At the r2SCAN+SOC level, Mn3Pd4Ge (I4/mmm, #139) shows a magneto-crystalline anisotropy energy density K_MCA of -0.65 MJ/m³, a magnetocrystalline energy of -0.16 meV per magnetic atom and a spin magnetisation of 0.45 T.
At the r2SCAN level, the (10-10) surface of Co2Ni7 (P-31m) (ending in half a plane of Ni over CoNi2) shows a local magnetic moment of the topmost Ni atoms of 0.87 μB and a local magnetic moment of the topmost Co atoms of 2.06 μB.
According to r2SCAN+rVV10, GaPuCl5 (C2/c) has a mh* normal to the bc plane of 3.5 m_e, a hole mass along the b-axis of 5.4 m_e and a hole eff. mass (c direction) of 7.3 m_e.
At the r2SCAN level, CaAgBi (P6_3mc, #186) shows a magnetization M of 0.00 μ_B/atom.
At the r2SCAN+U+rVV10 level, V3As2O9 (P4bm, #100) shows a specific heat at constant volume at 298 K of 0.567 kJ/(kg K).
According to r2SCAN, Mg6SeS2Te3 (P31m, #157) (remark: doubtful) has a reciprocal of the direction-averaged inverse hole effective mass of 0.515 m_e.
According to MACE-MPA-0 (machine-learned potential), Rh2SnPb3 (Pn-3m, #224) has a polycrystalline shear modulus in the Voigt-Reuss-Hill approximation of 22.22 GPa, a modulus of elasticity (Hill average) of 59.86 GPa, a maximum phonon frequency at Γ (simulation cell) of 129.8 cm^-1, a ΔH_mix relative to RhSn2 (Fm-3m) and RhPb2 (Fm-3m) of 22.80 meV atom⁻¹, a ν_VRH of 0.347 and a polycrystalline P-wave velocity of 2.968 km s⁻¹.
At the r2SCAN+rVV10 level, RhSbSe4 (C2/m, #12) shows an elastic stiffness constant C11 of 35.7 GPa, an elastic stiffness constant C12 of 16.4 GPa, an elastic stiffness constant C13 of 18.8 GPa, an elastic stiffness constant C22 of 136 GPa, an elastic stiffness constant C23 of 38.0 GPa and an elastic stiffness constant C33 of 141 GPa.
At the PBEsol level, Rb2CaThO4 (P2/m) shows an atomic volume of 18.1 Å3/atom.
According to PBEsol, Mn2SiS4 (Pnma) has a shear modulus of 32 GPa and an elastic modulus of 80 GPa.
At the r2SCAN+rVV10 level, I-4 Ni3P(110) on P-4m2 InGaSb2(100) [zincblende (110)] (remark: this method failed a lab check: work of separation) shows a separation work of 1.44 J/m^2.
At the r2SCAN level, Fe substituting for Ta in TaCr2 (Fd-3m) (1 in 8) shows a near-Fermi-level density of states (DOS, window half-width ≈ 0.4 eV) of 0.808 states/eV per atom, an electron spin polarization in an energy window around EF of 0.05 %, a total spin magnetic moment of the cell of 5.291 μB and a maximum atom-resolved spin moment of 3.217 μB.
At the r2SCAN+rVV10 level, amorphous silicon boron phosphorus germanium oxide (B/(Si+B+P+Ge) = 0.23, P/(Si+B+P+Ge) = 0.16, Ge/(Si+B+P+Ge) = 0.05) (remark: a learned potential made the glass) shows a density of 2.257 g/cm^3, a Young's modulus E of 48.682 GPa, an average cation CN of 3.819, an average nearest-neighbor bond length of 1.568 Å and an energy of formation of -2.677 eV/atom.
At the r2SCAN level, Ca3Pd2As4 (C2/m) shows an E_form of -0.95 eV/atom.
According to r2SCAN+rVV10, Pm-3m VIr3(100) on Pnma Ni2Si(001) has a separation work of 4.98 J/m^2, a shortest interatomic distance across the interface of 2.19 Å and a work function of VIr3 minus that of Ni2Si of 0.60 eV.
According to r2SCAN+rVV10, Tl4TiS4 (P2_1/c, #14) has a b-axis electron effective mass of 3.6 m_e, an effective mass of electrons along the ab-plane normal of 4.9 m_e and a conduction-band effective mass along a of 6.6 m_e.
At the r2SCAN level, HfMn2B2 (I4/mmm, #139) shows an average Bader volume per Hf atom of 12.1 Å³, an average Bader volume per Mn atom of 10.6 Å³ and an average Bader volume per B atom of 10.7 Å³.
According to r2SCAN, Ca2LaSnN (P4/mmm, #123) has an atomic volume of 24.6 Å3/atom.
At the r2SCAN level, Hf4Al3 (P6/mmm, #191) shows an abs. cross section per particle volume (small sphere in water, 400–700 nm) of 14 μm²/μm³ and an abs. cross section per particle volume (small sphere in water, 700–1350 nm) of 3.8 μm²/μm³.
At the r2SCAN+rVV10 level, Tl16Hg7WTe16 (Cm, #8) shows a density of 8.60 g/cm^3, an energy relative to competing phases of 121 meV atom⁻¹ and a cohesive energy per atom of 2.44 eV/atom.
According to r2SCAN, CaBi2TcO6 (P2_1/c, #14) has an atomic volume of 13.7 Å3/atom.
At the HSE06 level, KCrSnSe4 (Pm, #6) shows a calculated min. direct gap of 1.54 eV and a calculated band gap with SOC of 1.05 eV.
According to LDA, Hf3VB8 (P6/mmm, #191) has a density of 10.34 g/cm^3, an energy relative to competing phases of 26 meV atom⁻¹ and a total DOS at the Fermi energy of 0.23 per eV per atom.
According to r2SCAN+rVV10, a random alloy of Pb0.75Sn0.25O (P4/nmm) has a mixing enthalpy ΔH_mix of -10.7 meV atom⁻¹, an interaction parameter of mixing Ω_mix of -0.114 eV per shared site, a density of 8.68 g/cm^3 and a deviation from Vegard's law, (V − V_Vegard)/V_Vegard of 0.5 %.
According to r2SCAN+rVV10, Cs2KInAs2 (Ibam, #72) has an unsigned quadrupole coupling constant (QCC) of K of 4.34 MHz, a highest NQR transition frequency for K of 2.35 MHz, a principal component of the electric field gradient at the indium site of 0.54 ×10²¹ V/m², an indium electric field gradient (EFG) asymmetry parameter of 0.63, an unsigned quadrupole coupling constant (QCC) of In of 10.2 MHz and a highest NQR transition frequency for In of 1.64 MHz.
At the r2SCAN+D4 level, TaSi2P4 (P6_3/mmc, #194) shows a density of 4.45 g/cm^3, an energy relative to competing phases of 58 meV atom⁻¹ and a total DOS at the Fermi energy of 0.30 per eV per atom.
According to r2SCAN, Li2TaO3 (Fddd, #70) has a bulk modulus K of 122 GPa.
In experiments on Mn3O4 (hausmannite, I41/amd), the size of the birefringence is 0.31 (at 589 nm). In experiments on Mn3O4 (tetragonal, I41/amd), the refractive index is 2.46 (293 K). At the r2SCAN+U shifted to the HSE06 gap level, CaMn2O4-type Mn3O4 shows a static refractive index n(0) of 2.42, a high-frequency relative permittivity of 5.83, a refractive index at 589 nm of 2.65, a static electronic birefringence of 0.106, a birefringence at a wavelength of 589 nm of 0.217 and an absorption threshold for vertical transitions at α = 1 μm⁻¹ of 2.58 eV.
At the rVV10 level, TiMn2S6 (P-3m1) shows a near-Fermi-level density of states (DOS, window half-width ≈ 0.2 eV) of 0.271 states/eV per atom, an electron spin polarization in an energy window around EF of -31.17 %, a polycrystalline shear modulus in the Voigt-Reuss-Hill approximation of 25.85 GPa, a modulus of elasticity (Hill average) of 63.93 GPa, a C11 of 135.3 GPa and a C12 of 29.68 GPa.
At the HSE06 level, Ba on Si's site in alpha-Si3N4 (P31c) (site 6c at 0.08 0.51 0) shows an emission linewidth at room temperature for electron capture by the -1 charge state of 0.72 eV.
According to r2SCAN, Ca2PtZn4Ge3 (P-4m2) has a minimum zinc–germanium bond distance d_min of 2.43 Å, a minimum platinum–zinc bond distance d_min of 2.55 Å and a minimum calcium–zinc bond distance d_min of 3.14 Å.
At the HSE06 level, Si2OS3 (R-3, #148) shows a calculated energy band gap of 4.69 eV.